When Ag2ZnGeS3Te (space group Cm) is calculated with SevenNet-0 (machine-learned potential), the unit cell volume is 387.7 Å³ and the number of atoms in the cell is 16.
When MgIrAl2 (space group Cmcm) is calculated with r²SCAN, the unit cell volume (Z = 4) is 271.4 Å³ and the volume per atom is 16.96 Å³.
When PrClF2 (space group Pnma) is calculated with r2SCAN+rVV10, the unit cell volume is 281.4 Å³ and the number of atoms in the cell is 16.
We ran PBEsol on CaFeIrGe2 (space group C2) (remark: doubtful: it relaxed to a cell whose proportions differ from the given one's by over 8%) and found that its unit cell volume (Z = 6) is 504.6 Å³.
We ran MACE-MPA-0 (machine-learned potential) on Cu3In2AlO6 (space group C2/m) and found that its unit cell volume is 310.8 Å³, its number of formula units Z is 2 and its volume per atom is 12.95 Å³.
We ran HISS on SrCoGa (space group P4/nmm) and found that its unit cell volume (6 atoms) is 139.7 Å³.
We ran MACE-MPA-0+D3(BJ) (machine-learned potential) on In3GaN4 (space group Pm) and found that its unit cell volume is 116.8 Å³ and its number of atoms in the cell is 8.
When MnFeCo4Ga2 (space group R3m) is calculated with MACE-MPA-0 (machine-learned potential), the unit cell volume (hexagonal axes) is 570.0 Å³, the number of formula units Z is 6 and the volume per atom is 11.87 Å³.
We ran r2SCAN+rVV10 on Cd(C4H3O2N2)Cl·H2O (space group P2_1/c) and found that its unit cell volume is 686.7 Å³ and its number of formula units Z is 4.
We ran r²SCAN on MnPd2Zn (space group I4/mmm) and found that its unit cell volume (8 atoms) is 114.8 Å³.
We ran PBEsol on Li (space group Fm-3m) and found that its unit cell volume is 80.30 Å³ and its number of atoms in the cell is 4.
We ran PBEsol on Ni2SnSb (space group Pbcm) and found that its unit cell volume is 267.7 Å³ and its number of formula units Z is 4.
We ran SCAN+rVV10 on Sc2BAlN4 (space group P3m1) and found that its unit cell volume (8 atoms) is 90.35 Å³.
When Ta2MoSi5C8 (space group R3m) is calculated with PET-OMAD-S (machine-learned potential), the unit cell volume (hexagonal axes) is 555.0 Å³ and the number of formula units Z is 3.
When Mn2AuC (space group C2/m) is calculated with HSE06, the unit cell volume (Z = 2) is 103.9 Å³.
We ran r2SCAN+rVV10 on CsYSn4S10 (space group Cm) and found that its unit cell volume (Z = 2) is 1026 Å³ and its volume per atom is 32.07 Å³.